DFT results

Si-Ca-O-N glass (cation ratio Si:Ca = 64:36, N/(N+O) = 0.44)
functional: r²SCAN with HSE06's shift
remark: a learned potential made the glass
calculated Tauc optical gap: 5.047 eV
refractive index n at λ = 633 nm: 1.812

HfSiLaOx glass (Hf:Si:La = 71:23:6)
functional: r²SCAN with HSE06's shift
remark: a learned potential made the glass
calculated Tauc optical gap: 5.689 eV
refractive index n at λ = 633 nm: 1.961

Si-Zr-B-O-N glass (cation ratio Si:Zr:B = 74:21:5, N/(N+O) = 0.19)
functional: r²SCAN with HSE06's shift
remark: a learned potential made the glass
calculated Tauc optical gap: 4.544 eV
refractive index n at λ = 633 nm: 1.730

Ge–As–Se glass (11 at.% Ge, 19 at.% As and 70 at.% Se)
functional: r²SCAN with HSE06's shift
remark: a learned potential made the glass; this method failed a lab check: Tauc gap, between like materials
calculated Tauc optical gap: 1.711 eV

hafnium titanium silicon oxide glass (Ti/(Hf+Ti+Si) = 0.33, Si/(Hf+Ti+Si) = 0.09)
functional: r²SCAN with HSE06's shift
remark: a learned potential made the glass
calculated Tauc optical gap: 4.325 eV
refractive index n at λ = 633 nm: 2.143

Si-Ba-O-N glass (cation ratio Si:Ba = 90:10, N/(N+O) = 0.71)
functional: r²SCAN with HSE06's shift
remark: a learned potential made the glass
calculated Tauc optical gap: 4.586 eV
refractive index n at λ = 633 nm: 1.896

Si–Sb–Se glass (20 at.% Si, 6 at.% Sb and 74 at.% Se)
functional: r²SCAN with HSE06's shift
remark: a learned potential made the glass; this method failed a lab check: Tauc gap, between like materials
calculated Tauc optical gap: 1.779 eV

GaInWOx glass (Ga:In:W = 52:35:13)
functional: r²SCAN with HSE06's shift
remark: a learned potential made the glass
calculated Tauc optical gap: 3.564 eV
refractive index n at λ = 633 nm: 2.003

HfYAlOx glass (Hf:Y:Al = 57:30:13)
functional: r²SCAN with HSE06's shift
remark: a learned potential made the glass
calculated Tauc optical gap: 5.509 eV
refractive index n at λ = 633 nm: 2.008

amorphous As31Ge7Se62
functional: r²SCAN with HSE06's shift
remark: a learned potential made the glass; this method failed a lab check: Tauc gap, between like materials
calculated Tauc optical gap: 1.730 eV

Ge–Te–S glass (34 at.% Ge, 57 at.% Te and 9 at.% S)
functional: r²SCAN with HSE06's shift
remark: a learned potential made the glass; this method failed a lab check: Tauc gap, between like materials
calculated Tauc optical gap: 0.565 eV

Ge–Se–S glass (30 at.% Ge, 31 at.% Se and 39 at.% S)
functional: r²SCAN with HSE06's shift
remark: a learned potential made the glass; this method failed a lab check: Tauc gap, between like materials
calculated Tauc optical gap: 1.715 eV